r²SCAN+U predicts that Ba1 Cu2 Ge1 O4 in I41/acd has a net magnetic moment of 0.00 μB per formula unit.

DFT-r2SCAN gives RbLi3Br4 in Pmn21 a net magnetic moment of 0.00 μB/formula unit.

LDA+U gives Au2FeCoF12 in P-1 (remark: another spin order may be lower) a net magnetic moment of 9.00 μB per formula unit.

DFT-r2SCAN gives Zr3AlN in Pm-3m a magnetic moment of 0.00 μB per formula unit.

DFT-PBEsol predicts that Rh2 W1 Zn1 in Fm-3m has a net moment per formula unit of 0.00 μB.

DFT-r2SCAN gives Cu16 S5 Se3 in P1 a total magnetic moment of 0.00 μB/formula unit.

r²SCAN+rVV10 predicts that PaSb2 in P4/nmm has a magnetic moment of 0.00 μB per formula unit.

DFT-HSE06 gives VGe3O8 in Immm (remark: another spin order may be lower) a net moment of 1.00 μB/formula unit.

r²SCAN+rVV10 predicts that Ge1 P4 Si2 in P-1 has a net moment per formula unit of 0.00 μB.

r²SCAN+rVV10 predicts that As2 Se7 Si1 in P1 has a total magnetic moment of 0.00 μB/formula unit.

PBEsol+SOC gives VZnGa in P63/mmc (remark: another spin order may be lower) a magnetic moment of 1.02 μB per formula unit.

DFT-r2SCAN gives Cr4 Hf1 Se8 in P-3m1 (remark: another spin order may be lower) a net moment per formula unit of 11.70 μB.

rev-vdW-DF2 gives ThNI in P4/nmm a magnetic moment of 0.00 μB/formula unit.

DFT-r2SCAN predicts that Al2 B1 O12 P3 in P1 has a total spin moment of 0.00 μB per formula unit.

DFT-r2SCAN gives GeTa3Se6 in P63/mcm a total moment μ_tot of 0.00 μB per formula unit.

DFT-r2SCAN predicts that Cu4 Li1 Zr1 in F-43m has a net magnetisation per formula unit of 0.00 μ_B.

DFT-r2SCAN gives Al1 As3 Li4 Zn1 in Cm a magnetic moment of 0.00 μB per formula unit.

DFT-r2SCAN gives Ag1 Cs2 F6 La1 in Fm-3m a magnetic moment per formula unit of 0.00 μB.

DFT-r2SCAN gives Ce3 Ni2 Si8 in Cmmm a total magnetic moment of 0.00 μB per formula unit.

DFT-r2SCAN predicts that Co2HfAl in Fm-3m has a net magnetic moment of 0.00 μB per formula unit.

DFT-r2SCAN predicts that Sb2O(SO4)2 in P41212 has a total magnetic moment per formula unit of 0.00 μB.

HSE06+D3 predicts that GaAl2N3 in Cm has a magnetic moment per formula unit of 0.00 μB.

DFT-r2SCAN gives NpPt2Zn4 in P42/mnm (remark: the magnetic order is undecided) a net magnetic moment of 4.09 μB/formula unit.

LAK predicts that Fe1 Ni2 in Cmmm has a total spin moment per formula unit of 4.53 μB.

DFT-PBEsol predicts that Fe3 P1 W2 in P63/mmc (remark: other calculations of this phase find no net moment) has a total moment μ_tot of 2.17 μB per formula unit.

DFT-PBE gives Cd1 Ir2 Mg1 O12 Sr6 in R32 (remark: another spin order may be lower) a net moment per formula unit of 1.96 μB.

DFT-r2SCAN gives La1 O4 Sr3 in Pm-3m a total spin moment of 0.00 μB/formula unit.

r²SCAN+rVV10 gives Ca2ZnAsN in P4/mmm a net magnetic moment of 0.00 μB per formula unit.

DFT-r2SCAN predicts that Fe1 Mn1 W1 Zn1 in F-43m (remark: another spin order may be lower) has a total magnetic moment of 5.05 μB per formula unit.

PBE0 gives Al2 O7 Si2 in C2/c a magnetic moment of 0.00 μB/formula unit.

DFT-r2SCAN gives B18 Hf1 Mn1 Ti7 in P6mm (remark: the magnetic order is undecided) a total magnetic moment of 2.79 μB per formula unit.

optB88-vdW gives Co5 Hf4 Zr1 in P4/mmm a total spin moment per formula unit of 3.29 μB.